Computed values

| Compound | Symmetry | Method | Total magnetic moment per atom [Bohr magnetons per atom] | experiment |
|---|---|---|---|---|
| dicobalt boride | I4/mcm | r2SCANh | 0.96 | saturation moment per atom 0.507 μB (Al2Cu type, bulk magnetic measurements) |
| AgMo2O7 | P-1 | r2SCAN+U | 0.00 | - |